La$_{3}$Zn$_{2}$Si$_{4}$ (space group C2/m, no. 12) | r2SCAN | ε$_{2}$ at 3 eV excluding the intraband (Drude) term 13 | ε$_{2}$ at 5 eV excluding the intraband (Drude) term 8.1
Ba$_{2}$Sr$_{2}$Au (space group P4/mmm, no. 123) | r2SCAN | ε$_{2}$ at 0.5 eV excluding the intraband (Drude) term 42 | ε$_{2}$ at 0.75 eV excluding the intraband (Drude) term 33 | ε$_{2}$ at 1 eV excluding the intraband (Drude) term 25 | ε$_{2}$ at 1.25 eV excluding the intraband (Drude) term 19 | ε$_{2}$ at 1.5 eV excluding the intraband (Drude) term 14 | ε$_{2}$ at 2 eV excluding the intraband (Drude) term 8.3
Mg$_{5}$Pt$_{3}$ (space group I4/mcm, no. 140) | r2SCAN | ε$_{2}$ at 0.5 eV excluding the intraband (Drude) term 104 | ε$_{2}$ at 0.75 eV excluding the intraband (Drude) term 58 | ε$_{2}$ at 1 eV excluding the intraband (Drude) term 33 | ε$_{2}$ at 1.25 eV excluding the intraband (Drude) term 23 | ε$_{2}$ at 1.5 eV excluding the intraband (Drude) term 16 | ε$_{2}$ at 2 eV excluding the intraband (Drude) term 9.5
Y$_{2}$AgAu$_{4}$Ga$_{3}$ (space group P$\bar{4}$m2, no. 115) | r2SCAN | ε$_{2}$ at 3 eV excluding the intraband (Drude) term 8.6 | ε$_{2}$ at 5 eV excluding the intraband (Drude) term 6.9
CaInSb (space group I4/mmm, no. 139) | r²SCAN+rVV10 | ε$_{2}$ at 0.5 eV excluding the intraband (Drude) term 25 | ε$_{2}$ at 0.75 eV excluding the intraband (Drude) term 18 | ε$_{2}$ at 1 eV excluding the intraband (Drude) term 40 | ε$_{2}$ at 1.25 eV excluding the intraband (Drude) term 26 | ε$_{2}$ at 1.5 eV excluding the intraband (Drude) term 31 | ε$_{2}$ at 2 eV excluding the intraband (Drude) term 23
scandium monogermanide (space group Cmcm, no. 63) | r2SCAN | ε$_{2}$ at 0.5 eV excluding the intraband (Drude) term 58 | ε$_{2}$ at 0.75 eV excluding the intraband (Drude) term 36 | ε$_{2}$ at 1 eV excluding the intraband (Drude) term 22 | ε$_{2}$ at 1.25 eV excluding the intraband (Drude) term 16 | ε$_{2}$ at 1.5 eV excluding the intraband (Drude) term 15 | ε$_{2}$ at 2 eV excluding the intraband (Drude) term 14
U (space group Cmcm) | r2SCAN | ε$_{2}$ at 0.5 eV excluding the intraband (Drude) term 135 | ε$_{2}$ at 0.75 eV excluding the intraband (Drude) term 91 | ε$_{2}$ at 1 eV excluding the intraband (Drude) term 80 | ε$_{2}$ at 1.25 eV excluding the intraband (Drude) term 75 | ε$_{2}$ at 1.5 eV excluding the intraband (Drude) term 61 | ε$_{2}$ at 2 eV excluding the intraband (Drude) term 44
Mg$_{6}$PdSb$_{2}$ (space group P$\bar{6}$2m, no. 189) | r2SCAN | ε$_{2}$ at 0.5 eV excluding the intraband (Drude) term 22 | ε$_{2}$ at 0.75 eV excluding the intraband (Drude) term 19 | ε$_{2}$ at 1 eV excluding the intraband (Drude) term 23 | ε$_{2}$ at 1.25 eV excluding the intraband (Drude) term 20 | ε$_{2}$ at 1.5 eV excluding the intraband (Drude) term 14 | ε$_{2}$ at 2 eV excluding the intraband (Drude) term 19